Calculated properties

Compound; Space group; Case; Functional; Remark; Result; lab value
La2Co2NiPt; Pmma; 1 + 1 superlattice; PBEsol; -; formation energy per atom -0.32 eV/atom; -
CoTi2O5; Cmcm; -; r²SCAN+U; -; V/N 11.5 Å³/atom; -
Pd5CrS; P4/mmm, No. 123; -; r2SCAN; -; "closest Pd–S contact distance 2.45 angstrom; closest Cr–Pd contact distance 2.78 angstrom"; -
SrAcCuO4; Cmcm; -; r²SCAN shifted to the HSE06 gap; -; "RI (long-wavelength limit) 2.69; ε∞ 7.24; refractive index at 589 nm 3.88; long-wavelength birefringence 0.326; Δn(589 nm) 1.591; direct optical absorption onset E_onset at 1 μm⁻¹ 1.95 eV"; -
C9H8ClNO3; P-1, No. 2; under 6 GPa; rVV10; doubtful: the cell isn't fully relaxed; hole effective mass mh* harmonically averaged over directions 3.961 m_0; -
AlMnSi; I4mm, No. 107; temperature: 300, grain: 20; r²SCAN+rVV10; -; "max. principal κL (300 K, BTE, r2SCAN) 39.09 W/(m K); isotropic average of the lattice thermal conductivity tensor at 300 K without isotopic disorder (phonon Boltzmann equation, r2SCAN meta-GGA) 37.61 W/(m K); four-phonon scattering fraction for heat-carrying modes at 300 K from the Boltzmann transport equation with r2SCAN 5.2 %; phonon mean-free-path at a normalised accumulated thermal conductivity of 0.5 at 300 K (Peierls–Boltzmann equation, r²SCAN) 30.3 nm; κL along a at 300 K (BTE, r2SCAN) 39.09 W/(m K); r2SCAN lattice thermal conductivity κL in the b direction at 300 K from the phonon Boltzmann equation 39.09 W/(m K)"; -
Al6Ga2Mn; P-62m, No. 189; -; HSE06; -; lowest zone-center optical phonon frequency (negative if imaginary) 84.56 cm^-1; -
CrCoLiO4; C2/c, No. 15; -; r²SCAN+U; -; CBM effective mass 3.40 m_0; -
Al4Zr2C5; R-3m, No. 166; -; r²SCAN+SOC; The undoped crystal's own electrons and holes change the coefficient by 10 μV/K or more up to 10²¹ per cm³ at 300 K, up to 10²¹ at 600 K and up to 10²¹ at 900 K, and the second set's often at heavier doping and lower temperature too. Those values, of which some even have their sign reversed, hang on the overlap, and on giving electrons and holes the same relaxation time. r2SCAN can close a real gap. HSE06 gives these bands no gap; "S (undoped, 300 K) -3 uV/K; S (undoped, 600 K) -5 uV/K; S (undoped, 900 K) -7 uV/K"; -
HgK3Rb3F8; R-3m, No. 166; -; r2SCAN; -; "√⟨u_c²⟩ of Rb at 298 K 0.127 angstrom; square root of the mean-square displacement (MSD) of Rb along an axis normal to c at 298 K 0.151 angstrom; √⟨u_c²⟩ of K at 298 K 0.149 angstrom; square root of the mean-square displacement (MSD) of K along an axis normal to c at 298 K 0.133 angstrom; √⟨u_c²⟩ of Hg at 298 K 0.120 angstrom; square root of the mean-square displacement (MSD) of Hg along an axis normal to c at 298 K 0.120 angstrom"; -
Na3Ga(SO4)3; R-3; -; r2SCAN; -; "effective mass of conduction electrons within the a–b plane 0.80 m_0; electron effective mass along the c axis 0.52 m_0"; -
Bi2YK3Se6; C2/m, No. 12; -; r²SCAN+rVV10; -; "mean Bader atomic volume of potassium 21.4 Å3; mean Bader atomic volume of yttrium 15.5 Å3; mean Bader atomic volume of bismuth 23.7 Å3; mean Bader atomic volume of selenium 37.8 Å3"; -
titanium pyrophosphate; C2/c, No. 15; -; r2SCAN; -; "energy above the ground-state hull 17 meV per atom; energy of cohesion 5.81 eV/atom; volumetric mass density 3.25 g cm⁻³"; TiP2O7 (cubic, Pa-3): density = 3.106 g/cm³ (x-ray data)
Mn2CoSiO4; Cm, No. 8; -; r²SCAN+U; without LO-TO splitting; highest phonon wavenumber at q = 0 (without LO–TO splitting) 894 cm^-1; -
K2CdZnCl6; R-3; -; r²SCAN+rVV10; -; "energy above the ground-state hull 39 meV per atom; energy of cohesion 3.05 eV/atom; volumetric mass density 3.16 g cm⁻³"; -
melt-quenched amorphous Y-Al-O-N (cation ratio Y:Al = 79:21, N/(N+O) = 0.07); -; -; r²SCAN+rVV10; "a learned potential made the glass; this method failed its lab check; its conductivities tend to be low"; κAF at 600 K 1.02 W/(m K); -